Nb2W2Mo (space group Fmm2) was studied in PET-OMat-S (machine-learned potential), where its unit-cell volume (20 atoms) equals 337.4 Å³.

Sr2Ge4Sb3As (space group Cm) was studied in HSE06, where its conventional cell volume equals 545.8 Å³ and its number of atoms in the cell equals 20.

Within r2SCAN, NiAs-type titanium monosulfide is found to have a unit-cell volume (4 atoms) of 59.31 Å³.

Within r2SCAN, Pb3MgS3Se (space group R3m) is found to have a unit cell volume (hexagonal axes, 24 atoms) of 600.5 Å³.